DFT results

* Ba3CaLa2Cu6O13 (Cm): r2SCAN calculated minimum vertical gap between the valence and conduction bands 0.43 eV
* Y4Pd12Al (Im-3m): r2SCAN yttrium 4d density of states at the Fermi energy per eV per yttrium atom 0.12, palladium 4d density of states at the Fermi energy per eV per palladium atom 0.040, aluminum 3p density of states at the Fermi energy per eV per aluminum atom 0.24
* La3Ge3Cl2 (C2/m): r2SCAN with spin–orbit coupling (remark: The undoped crystal's own electrons and holes change the coefficient by 10 μV/K or more up to 10²¹ per cm³ at 300 K, up to 10²¹ at 600 K and up to 10²¹ at 900 K, and the second set's often at heavier doping and lower temperature too. Those values, of which some even have their sign reversed, hang on the overlap, and on giving electrons and holes the same relaxation time. r2SCAN can close a real gap. HSE06 gives these bands no gap) thermopower S (undoped, best-conducting direction, 300 K) -15 μV/K, thermopower S (undoped, best-conducting direction, 600 K) -25 μV/K, thermopower S (undoped, best-conducting direction, 900 K) -35 μV/K, thermoelectric power of the undoped crystal along its second-best conducting axis at 300 K 9 μV/K, thermoelectric power of the undoped crystal along its second-best conducting axis at 600 K -2 μV/K, thermoelectric power of the undoped crystal along its second-best conducting axis at 900 K -22 μV/K
* SrMn3(BO3)4 (C2): HSE06 maximum absolute site-projected moment within Mn spheres 3.27 Bohr magnetons
* CsLiBaBr4 (P21/m): r2SCAN+rVV10 average electron effective mass 0.78 m_e
* ZrSe2S (P21/m): r2SCAN with spin–orbit coupling (remark: The undoped crystal's own electrons and holes change the coefficient by 10 μV/K or more up to 10¹⁸ per cm³ at 600 K and up to 10¹⁹ at 900 K, and the second set's often at heavier doping and lower temperature too. Those values, of which some even have their sign reversed, hang on the gap, and on giving electrons and holes the same relaxation time. r2SCAN usually makes a gap too narrow. HSE06 gives these bands a gap of 1.25 eV) thermopower S (undoped, best-conducting direction, 600 K) -770 μV/K, thermopower S (undoped, best-conducting direction, 900 K) -570 μV/K, thermoelectric power of the undoped crystal along its second-best conducting axis at 600 K 706 μV/K, thermoelectric power of the undoped crystal along its second-best conducting axis at 900 K 538 μV/K, zero-doping Seebeck coefficient at 600 K in the third most conductive principal direction 32 μV/K, zero-doping Seebeck coefficient at 900 K in the third most conductive principal direction 95 μV/K
* Ni6AlSn (P4/mmm): r2SCAN+DMFT at 600 K with a fixed double counting proportion of states on the magnetic ions at the poorer edge of the DMFT band gap, defined as 0 if the gap is absent or set by a broad band 0.00 %
* Ta5Al (Cmmm): r2SCAN ε1 at 633 nm -1.7, imaginary part of the dielectric function at 633 nm 27
* MnCo5 (P-62m): r2SCAN with spin–orbit coupling spin magnetization μ₀M 2.17 T
* KSrBP2O8 (Cc): r2SCAN effective mass of holes in the b direction 18 m_e, hole effective mass mh* at 16° to the [101] axis 19 m_e, hole effective mass mh* at 5° to the [10−1] axis 45 m_e
* Sn2WO5 (P21/c), mobile electrons: HSE06 max. power factor/τ (T = 300 K) 6.1 ×10¹⁰ W/(m K² s), max. power factor/τ (T = 600 K) 9.2 ×10¹⁰ W/(m K² s), max. power factor/τ (T = 900 K) 11 ×10¹⁰ W/(m K² s)
* CsCdIrBr6 (P312): r2SCAN+rVV10 shifted to the HSE06 gap index of refraction at 589 nm for light polarized perpendicular to the c-axis 1.96, n (E ∥ c, λ = 589 nm) 1.91
* P-3m1 La2O3(0001) on F-43m AlAs(111)A: r2SCAN+rVV10 with HSE06 band edges VBO (La2O3 relative to AlAs) -3.06 eV, CBO (La2O3 relative to AlAs) 0.237 eV
* HfTiFe2 (P4/mmm): r2SCAN resistivity–mean free path product along the worst axis 28.1 ×10⁻¹⁶ Ω m²
* Pd9ZnIn2 (P4/mmm): r2SCAN resistivity–mean free path product along the worst axis 10.6 ×10⁻¹⁶ Ω m²
* Y4C3 (I-43d): SevenNet-l3i5 (machine-learned potential) Hill-averaged shear modulus GH 34.92 GPa, E_Hill 93.84 GPa, elastic modulus C11 148.4 GPa, elastic modulus C12 75.86 GPa, elastic modulus C44 34.05 GPa, Poisson's ratio (Hill) 0.344
* CaCu2S2 (P-3m1), La incorporated on the Ca sublattice: r2SCAN with HSE06 band edges (remark: further charges may be stable) number of unpaired spins in charge state +1 0.00, number of unpaired spins in charge state 0 1
* Rh4IrPd (P4/mmm): r2SCAN main component Vzz of the EFG tensor at Pd 2.05 ×10²¹ V/m², electric field gradient asymmetry η at the palladium nucleus 0.00, absolute value of the nuclear quadrupole coupling constant of palladium 32.7 MHz, max. NQR freq. (Pd) 9.81 MHz
* ScInO3 (Pmn21): MACE-MPA-0+D3(BJ) (machine-learned potential) compression modulus 158 GPa
* Y4CuSeS2 (P2/m): r2SCAN compression modulus 81 GPa
* BaPtAl4 (Pmma): r2SCAN average interband ε₂ between 800 and 2500 nm 27
* Sr3CaMn2O5S2 (I-4m2): r2SCAN electron DOS effective mass 1.9 m_e, conduction band effective density of states Nc at 300 K 6.5e+19 cm⁻³, spacing of the two lowest conduction bands in the spin channel of the CBM 0.01 eV, hole eff. mass 15 m_e, density-of-states mass md* for holes 14 m_e, hole effective density of states (Nv) at 300 K 1.4e+21 cm⁻³
* Cmcm ZrSi(010) on P63mc InN(11-20): r2SCAN+rVV10 with HSE06 band edges (remark: this method failed a lab check: a barrier's change between two metals on one substrate) Ec − EF at the interface -0.817 eV, EF − Ev at the interface 1.50 eV
* Ca2(O2)Cl3 (C2/m): r2SCAN m*h,∥c 6.8 m_e, effective mass of holes in the b direction 38 m_e
* Cs2Ag2HgCl6 (R-3m): r2SCAN+rVV10 shifted to the HSE06 gap calculated optical absorption onset relative to Eg 0.33 eV, E_onset (direct absorption, α = 10/μm) 3.87 eV, coefficient of direct absorption for 589 nm light 0.00 per μm, theoretical maximum power conversion efficiency of a 0.5 μm thick solar cell from direct absorption 10.3 %
* K3MnCrO8 (R3m): r2SCAN main component Vzz of the EFG tensor at Mn -0.38 ×10²¹ V/m², electric field gradient asymmetry η at the manganese nucleus 0.00, absolute value of the nuclear quadrupole coupling constant of manganese 3.04 MHz, max. NQR freq. (Mn) 0.912 MHz, main component Vzz of the EFG tensor at Cr -0.94 ×10²¹ V/m², electric field gradient asymmetry η at the chromium nucleus 0.00
* Rh0.5Ga1.5Se3 (Cc), substitutionally disordered alloy: r2SCAN (remark: The cell didn't keep the structure that is given, since its atoms moved up to 1.0 Å from their sites, so its values are those of a distorted form) alloy formation energy relative to the end members 82.0 meV/atom, interaction parameter Ω 1.094 eV per shared site, crystal density 5.32 g/cm³, relative excess volume V^E/V_Vegard 2.2 %
* LaMnCuGe2 (I-4m2): r2SCAN with spin–orbit coupling Cu orbital moment for magnetization along the c axis 0.005 Bohr magnetons, μ_orb of Cu (spins ∥ a) 0.003 Bohr magnetons
* Sr6GaN5 (P63/mcm): r2SCAN temperature coefficient of the band gap at 300 K -0.32 meV/K, zero-point renormalisation (ZPR) of Eg -175 meV, ΔEg at 300 K relative to the static-lattice gap -226 meV, band gap shift ΔEg at 300 K relative to 0 K -51 meV, average electronic dielectric constant 5.40
* NbMoSeTe3 (P-6m2): r2SCAN+rVV10 length of lattice vector a 3.560 Å, unit-cell edge length c 27.48 Å, crystal density 7.166 g/cm³, nearest-neighbor distance averaged over all atoms 2.713 Å
* BaRuIrP2 (I-4m2): r2SCAN ΔHf -1.1 eV per atom
* C12H17NO5S (P-1): HSE06 calculated minimum vertical gap between the valence and conduction bands 5.02 eV, bandgap calculated with spin–orbit coupling (SOC) 5.00 eV